Computed values

Crystal, Space group, System, Method, Remark, Result
FexIn1−xPO4 (x = 0.75), Cmcm, disordered solid solution, r2SCAN+U, -, mixing energy 4.8 meV/atom; interaction parameter 0.155 eV per shared site; net spin moment 0.00 μB/atom; density 4.10 g/cm³; volume above Vegard's law 0.1 %
Ba3Bi0.75Sb0.25N, P63/mmc, disordered solid solution, r2SCAN+rVV10, -, mixing energy 0.4 meV/atom; interaction parameter 0.009 eV per shared site; density 6.13 g/cm³; volume above Vegard's law -0.2 %
CdGexSi1−xP2 (x = 0.125), I-42d, disordered solid solution, r2SCAN, -, mixing energy 0.5 meV/atom; interaction parameter 0.018 eV per shared site; density 4.04 g/cm³; volume above Vegard's law 0.0 %
(VxFe1−x)2O3 (x = 0.375), R-3c, disordered solid solution, r2SCAN+U, -, mixing energy 3.1 meV/atom; interaction parameter 0.033 eV per shared site; density 5.11 g/cm³; volume above Vegard's law 0.0 %
CuAlxB1−xSe2 (x = 0.75), I-42d, disordered solid solution, r2SCAN, -, mixing energy 19.1 meV/atom; interaction parameter 0.407 eV per shared site; density 4.98 g/cm³; volume above Vegard's law 0.0 %
CaNi0.75Fe0.25Si2O6, C2/c, random alloy, r2SCAN+U, -, mixing energy 0.9 meV/atom; interaction parameter 0.048 eV per shared site; density 3.77 g/cm³; volume above Vegard's law 0.0 %
Hf3.75Y1.25Ge4, Pnma, disordered solid solution, r2SCAN, "The cell didn't keep the structure that is given, since it was strained by 7%, so its values are those of a distorted form", mixing energy 47.2 meV/atom; interaction parameter 0.453 eV per shared site; net spin moment 0.00 μB/atom; density 9.98 g/cm³; volume above Vegard's law 0.2 %
Cu2Hg0.5Co0.5SnS4, I-42m, disordered solid solution, r2SCAN, -, mixing energy 5.2 meV/atom; interaction parameter 0.167 eV per shared site; net spin moment 0.00 μB/atom; density 5.15 g/cm³; volume above Vegard's law -0.1 %